Formula & Space group & Functional & Threshold energy for direct absorption of 1 per micrometer [eV] & Calculated optical absorption onset relative to E$_{g}$ [eV] & Threshold energy for direct absorption of 10 per micrometer [eV] & Direct contribution to the absorption coefficient at 589 nm [per μm] & Maximum theoretical PV efficiency for a 0.5-micrometer-thick absorber (direct absorption only) [%] \\
\hline
NaPuF5 & P-1 & r²SCAN shifted to the HSE06 gap & 3.54 & 0.18 & 6.57 & 0.00 & 0.7 \\
monoclinic Sr$_{2}$LaUO$_{6}$ & P2$_{1}$/c & r²SCAN+U shifted to the HSE06 gap & 5.55 & 1.65 & 5.76 & 0.00 & 0.0 \\